DFT results

1. chalcopyrite AgGaSe2 [I-42d], +2.4% uniaxial strain along [110]: hybrid DFT (HSE06) mean transverse strain -0.843 %
2. Fe2Co3Cu3 [P-4m2, No. 115], -1% uniaxial strain along [110]: DFT (PBEsol) mean transverse strain 0.297 %
3. SrCuSeF [P4/nmm, No. 129], -1% uniaxial strain along [110]: hybrid DFT (HSE06) mean transverse strain 0.364 %
4. Mg3ZnO4 [P-6m2, No. 187], +3% uniaxial strain along [11-20]: DFT (r2SCAN) mean transverse strain -1.204 %
5. Hf3Se2 [I4/mmm, No. 139], +0.5% uniaxial strain along [110]: r2SCAN+D3(BJ) mean transverse strain -0.131 %
6. CsRbGeCl4 [I4mm], +1% uniaxial strain along [110]: hybrid DFT (HSE06) mean transverse strain -0.320 %
7. Ti2Ni4ZnAl [P-3m1, No. 164], -2.4% uniaxial strain along [1-100]: DFT (r2SCAN) mean transverse strain 0.816 %